{"formula": "monoclinic Cm2Cl5", "sg": "C2/c, #15", "xc": "r²SCAN", "atomic volume [Å³/atom]": 25.2}
{"formula": "rhombohedral K4NaAt5", "sg": "R-3m, #166", "xc": "HSE", "atomic volume [Å³/atom]": 46.6}